Simulation summary

DFT (r2SCAN) predicts that PtAu6In (space group Amm2) has a minimum Pt–In interatomic distance of 2.84 Å, a minimum Au–In interatomic distance of 2.85 Å, a NN Au–Au separation of 2.87 Å and a minimum Pt–Au interatomic distance of 2.87 Å.

DFT (r2SCAN) predicts that Sr2CaTi3O9 (space group P4/mmm) has a minimum Ti–O interatomic distance of 1.91 Å, a minimum Ca–O interatomic distance of 2.71 Å and a minimum Sr–O interatomic distance of 2.75 Å.